r2SCAN+U predicts that RbCuPuCl₅ in #15 has a net magnetic moment μ of 0.62 Bohr magnetons per atom. LDA+U gives the (010) face of Mg₅VO₆ in #12 (thickness t = 9.0 Å) (remark: doubtful) a net magnetic moment μ of 0.22 Bohr magnetons per atom.